Calculated properties

1. NiSrIO₆ (C2): DFT (r2SCAN) abs(C_Q) for Ni 33.7 MHz, maximum nickel nuclear quadrupole resonance (NQR) frequency 16.9 MHz, EFG V_zz (I) 3.74 ×10²¹ V/m², η of the EFG at I 0.10, abs(C_Q) for I 62.2 MHz, maximum iodine nuclear quadrupole resonance (NQR) frequency 18.6 MHz
2. Al₂PdIrTi₂ (P6̄m2): DFT (r2SCAN) abs(C_Q) for Pd 139 MHz, maximum palladium nuclear quadrupole resonance (NQR) frequency 41.7 MHz
3. Na3Ba2SrBiSb2 (Amm2): r²SCAN+rVV10 abs(C_Q) for Sr 36.8 MHz, maximum strontium nuclear quadrupole resonance (NQR) frequency 6.13 MHz, EFG V_zz (Bi) -10.6 ×10²¹ V/m², η of the EFG at Bi 0.21, abs(C_Q) for Bi 108 MHz, maximum bismuth nuclear quadrupole resonance (NQR) frequency 17.9 MHz
4. C₅H₉NO₆S (P1̄): r²SCAN+rVV10 abs(C_Q) for S 41.8 MHz, maximum sulfur nuclear quadrupole resonance (NQR) frequency 22.4 MHz
5. BiICl₄ (C2/c): r²SCAN+rVV10 abs(C_Q) for I 2968 MHz, maximum iodine nuclear quadrupole resonance (NQR) frequency 890 MHz
6. In₂Ti₄Hf₂C (Immm): DFT (r2SCAN) abs(C_Q) for Ti 55.3 MHz, maximum titanium nuclear quadrupole resonance (NQR) frequency 11.8 MHz, EFG V_zz (In) 1.60 ×10²¹ V/m², η of the EFG at In 0.41, abs(C_Q) for In 29.9 MHz, maximum indium nuclear quadrupole resonance (NQR) frequency 4.91 MHz
7. Zr2TaGa2 (P4/mbm): DFT (r2SCAN) abs(C_Q) for Ta 1242 MHz, maximum tantalum nuclear quadrupole resonance (NQR) frequency 266 MHz, EFG V_zz (Ga) -3.41 ×10²¹ V/m², η of the EFG at Ga 0.34, abs(C_Q) for Ga 14.1 MHz, maximum gallium nuclear quadrupole resonance (NQR) frequency 7.18 MHz
8. MoW₂NbS₈ (Pmm2): r²SCAN+rVV10 abs(C_Q) for Mo 3.97 MHz, maximum molybdenum nuclear quadrupole resonance (NQR) frequency 1.19 MHz
9. SrN₂Br₂ (C2/m): r²SCAN+rVV10 abs(C_Q) for N 5.65 MHz, maximum nitrogen nuclear quadrupole resonance (NQR) frequency 4.24 MHz, EFG V_zz (Br) -3.21 ×10²¹ V/m², η of the EFG at Br 0.09, abs(C_Q) for Br 23.9 MHz, maximum bromine nuclear quadrupole resonance (NQR) frequency 12.0 MHz
10. CrPdRb₂S₄ (Fddd): r²SCAN+rVV10 abs(C_Q) for Cr 10.6 MHz, maximum chromium nuclear quadrupole resonance (NQR) frequency 5.39 MHz, EFG V_zz (S) -5.54 ×10²¹ V/m², η of the EFG at S 0.54, abs(C_Q) for S 9.30 MHz, maximum sulfur nuclear quadrupole resonance (NQR) frequency 4.87 MHz
11. YbCaK₂Sb₂ (P4̄m2): r²SCAN+rVV10 abs(C_Q) for Ca 1.25 MHz, maximum calcium nuclear quadrupole resonance (NQR) frequency 0.267 MHz, EFG V_zz (Sb) 4.22 ×10²¹ V/m², η of the EFG at Sb 0.09, abs(C_Q) for Sb 55.4 MHz, maximum antimony nuclear quadrupole resonance (NQR) frequency 16.6 MHz
12. Cu₄SrSb₂ (P4₂/mnm): DFT (r2SCAN) abs(C_Q) for Cu 3.57 MHz, maximum copper nuclear quadrupole resonance (NQR) frequency 1.85 MHz, EFG V_zz (Sb) -27.1 ×10²¹ V/m², η of the EFG at Sb 0.57, abs(C_Q) for Sb 356 MHz, maximum antimony nuclear quadrupole resonance (NQR) frequency 101 MHz
13. MnSrBaSe₃ (Pnma): r²SCAN+rVV10 abs(C_Q) for Sr 14.7 MHz, maximum strontium nuclear quadrupole resonance (NQR) frequency 2.43 MHz, EFG V_zz (Mn) -0.81 ×10²¹ V/m², η of the EFG at Mn 0.12, abs(C_Q) for Mn 6.50 MHz, maximum manganese nuclear quadrupole resonance (NQR) frequency 1.94 MHz
14. Pd₂Ni₆LaCaB₂ (P6/mmm): DFT (r2SCAN) abs(C_Q) for La 127 MHz, maximum lanthanum nuclear quadrupole resonance (NQR) frequency 27.2 MHz, EFG V_zz (Ni) 3.11 ×10²¹ V/m², η of the EFG at Ni 0.99, abs(C_Q) for Ni 12.2 MHz, maximum nickel nuclear quadrupole resonance (NQR) frequency 7.02 MHz
15. MoHf₂Mg (P4/mmm): DFT (r2SCAN) abs(C_Q) for Hf 963 MHz, maximum hafnium nuclear quadrupole resonance (NQR) frequency 206 MHz, EFG V_zz (Mo) 8.44 ×10²¹ V/m², η of the EFG at Mo 0.00, abs(C_Q) for Mo 4.49 MHz, maximum molybdenum nuclear quadrupole resonance (NQR) frequency 1.35 MHz
16. WVMg₂O₆ (P2₁/c): r²SCAN+U abs(C_Q) for V 7.05 MHz, maximum vanadium nuclear quadrupole resonance (NQR) frequency 1.37 MHz, EFG V_zz (W) 9.33 ×10²¹ V/m², η of the EFG at W 0.71